Compound & Symmetry & System & Method & Atomic volume [A^3/atom] \\
\hline
Sr2MnO3 & Immm & +0.5% uniaxial strain parallel to [010] & HSE06 hybrid DFT & 14.8 \\
Sc3InS6 & R3 & - & r2SCAN+rVV10 & 21.2 \\
Ba24Mo8O47S & P1 & - & HSEsol & 16.0 \\
Ti2Au6Al & P42/mnm & - & r2SCAN meta-GGA & 16.8 \\